First-principles data

According to DFT (r2SCAN), monoclinic Ti$_2$TaW$_2$Mo$_4$ in C2/m, monoclinic has a plasma frequency of 5.66 eV, an RMS Fermi velocity of 5.22 ×10⁵ m/s, a λ × ρ$_0$ of 8.50 ×10⁻¹⁶ Ω m², an ω$_p$,min of 4.65 eV, a max. plasma freq. of 6.40 eV and a figure of merit ρλ along the optimal transport axis of 6.79 ×10⁻¹⁶ Ω m².

At the DFT (r2SCAN) level, orthorhombic V$_2$WPd in Cmmm, orthorhombic shows a plasma frequency of 4.18 eV, an RMS Fermi velocity of 3.39 ×10⁵ m/s, a λ × ρ$_0$ of 10.9 ×10⁻¹⁶ Ω m², an ω$_p$,min of 2.97 eV, a max. plasma freq. of 5.00 eV and a figure of merit ρλ along the optimal transport axis of 8.21 ×10⁻¹⁶ Ω m².

At the r²SCAN+rVV10 level, monoclinic BaAu$_2$BiP in P2$_1$/m, monoclinic shows a plasma frequency of 3.76 eV, an RMS Fermi velocity of 8.89 ×10⁵ m/s, a λ × ρ$_0$ of 32.9 ×10⁻¹⁶ Ω m², an ω$_p$,min of 0.79 eV, a max. plasma freq. of 4.69 eV and a figure of merit ρλ along the optimal transport axis of 20.8 ×10⁻¹⁶ Ω m².

At the DFT (r2SCAN) level, monoclinic Mg$_4$AgAu in C2/m, monoclinic shows a plasma frequency of 6.89 eV, an RMS Fermi velocity of 11.4 ×10⁵ m/s, a λ × ρ$_0$ of 12.4 ×10⁻¹⁶ Ω m², an ω$_p$,min of 5.88 eV, a max. plasma freq. of 7.52 eV and a figure of merit ρλ along the optimal transport axis of 10.7 ×10⁻¹⁶ Ω m².